DFT results

B1 lithium bromide
functional: PET-OMat-S+D3(BJ) (machine-learned potential)
conventional cell volume: 155.3 Å³
number of formula units Z: 4
volume per atom: 19.42 Å³